rev-vdW-DF2 run on monticellite (calcium magnesium orthosilicate) (space group Pnma, No. 62) finished: volume of the conventional unit cell (Z = 4) = 343.0 Å³, volume per atom = 12.25 Å³
BEEF-vdW run on orthorhombic ZnSiN2 (space group Pna21) finished: conventional cell volume = 169.4 Å³, number of atoms in the cell = 16
PET-MAD-S 1.6 (machine-learned potential) run on C4NbTa2Ti (space group P2/m, No. 10) finished: volume of the unit cell (Z = 1) = 87.23 Å³
DFT (r2SCAN) run on Cu6Au3Zn (space group P21/m) finished: unit-cell volume (Z = 2) = 271.0 Å³, volume per atom = 13.55 Å³
hybrid DFT (HSE06) run on S7SeSn3Ti (space group R3m, No. 160) finished: unit-cell volume (hexagonal axes, 36 atoms) = 834.0 Å³
DFT (r2SCAN) run on Ge2MgO5 (space group P-1, No. 2) finished: volume of the conventional unit cell (16 atoms) = 162.0 Å³
PBE+U run on CrMn3O7Si (space group P63, No. 173) finished: volume of the conventional unit cell = 279.4 Å³, number of formula units Z = 2
DFT (PBEsol) run on CdO3Sr2 (space group P-3m1, No. 164) finished: unit-cell volume (Z = 1) = 92.52 Å³
DFT (r2SCAN) run on Al3As3GaIn2N3 (space group Cm, No. 8) finished: cell volume V (Z = 2) = 431.7 Å³
DFT (r2SCAN) run on CoGaMnNi (space group P4/nmm, No. 129) finished: volume of the unit cell (Z = 2) = 94.32 Å³
PET-OMat-S (machine-learned potential) run on AlAs3In3P (space group Cm, No. 8) finished: conventional cell volume = 434.6 Å³, number of formula units Z = 2
optB88-vdW run on O6Si2Ti (space group C222, No. 21) finished: cell volume V = 283.1 Å³, number of formula units Z = 2
LAK run on rock-salt aluminium phosphide (space group Fm-3m, No. 225) finished: cell volume V (8 atoms) = 127.9 Å³
SevenNet-0 (machine-learned potential) run on rutile niobium dioxide (space group P42/mnm, No. 136) finished: volume of the unit cell = 73.30 Å³, number of atoms in the cell = 6
hybrid DFT (HSE06) run on La2CuTiO6 (space group C2/c) finished: cell volume = 485.6 Å³, number of atoms in the cell = 40, volume per atom = 12.14 Å³
PET-OMat-S (machine-learned potential) run on Cu3NbS2Te2 (space group Cmm2, No. 35) finished: conventional cell volume (16 atoms) = 363.4 Å³
DFT (r2SCAN) run on Au4Cu2LiZn2 (space group C2/m, No. 12) finished: cell volume = 267.1 Å³, number of atoms in the cell = 18
Tersoff (force field) run on wurtzite GaAs (space group P63mc) finished: cell volume = 90.31 Å³, number of atoms in the cell = 4, volume per atom = 22.58 Å³
vdW-DF2 run on rhenium(III) chloride (ReCl3) (space group R-3m, No. 166) finished: conventional cell volume (hexagonal axes) = 1979 Å³, number of atoms in the cell = 72
PET-MAD-S 1.6 (machine-learned potential) run on AlNb2W3 (space group P2/m) finished: unit cell volume = 97.81 Å³, number of atoms in the cell = 6
optB86b-vdW run on orthorhombic thallous fluoride (space group Pbcm, No. 57) finished: unit cell volume = 171.9 Å³, number of formula units Z = 4, volume per atom = 21.49 Å³
DFT (PBE) run on CaO6SrTi2 (space group Amm2, No. 38) finished: unit cell volume (20 atoms) = 244.0 Å³
SevenNet-l3i5 (machine-learned potential) run on CsCu2O4Rb3 (space group Amm2, No. 38) finished: cell volume V = 486.3 Å³, number of atoms in the cell = 20
DFT (r2SCAN) run on BGa2Mn2Y2 (space group C2/m, No. 12) finished: volume of the conventional unit cell (14 atoms) = 233.1 Å³
revPBE run on TaNb2ZrN4 (space group R3m) finished: unit cell volume (hexagonal axes, Z = 3) = 270.2 Å³
SevenNet-0 (machine-learned potential) run on KLaSe2 (space group P63/mmc, No. 194) finished: volume of the conventional unit cell = 264.3 Å³, number of formula units Z = 2
DFT (PBE) run on STeZn2 (space group P3m1, No. 156) finished: volume of the unit cell = 101.4 Å³, number of formula units Z = 1, volume per atom = 25.36 Å³
hybrid DFT (HSE06) run on LiPaUO6 (space group Pbcn) finished: cell volume V (Z = 4) = 433.4 Å³
SevenNet-l3i5 (machine-learned potential) run on Mo2Si8TaW (space group Cmm2, No. 35) finished: unit cell volume = 334.0 Å³, number of formula units Z = 2
DFT (r2SCAN) run on Co2SbTe2Se (space group P21/c) finished: unit-cell volume = 489.4 Å³, number of atoms in the cell = 24
DFT (r2SCAN) run on In2GeO2 (space group P-421m) finished: unit cell volume = 585.3 Å³, number of formula units Z = 6
DFT (PBEsol) run on HfNb2TiSi8 (space group Cm) finished: unit cell volume = 354.9 Å³, number of formula units Z = 2